Calculated properties

formula & symmetry & functional & result \\
\hline
ordered Hf0.375Zr0.625N & #166 & r²SCAN & fraction of the positive contribution to thermal expansion canceled by modes with negative Grüneisen parameters at 300 K (r2SCAN) 0.00 %; direction-averaged CLTE at 300 K (full QHA with r2SCAN) 7.0 ×10⁻⁶ K⁻¹; mean thermal pressure coefficient over 300–1000 K (r2SCAN) 6.26 MPa/K \\
TaPd2 & Immm & r²SCAN & fraction of the positive contribution to thermal expansion canceled by modes with negative Grüneisen parameters at 300 K (r2SCAN) 0.00 %; direction-averaged CLTE at 300 K (full QHA with r2SCAN) 9.9 ×10⁻⁶ K⁻¹ \\
MnPd4 & #87 & r²SCAN & fraction of the positive contribution to thermal expansion canceled by modes with negative Grüneisen parameters at 300 K (r2SCAN) 0.00 %; direction-averaged CLTE at 300 K (full QHA with r2SCAN) 14.0 ×10⁻⁶ K⁻¹ \\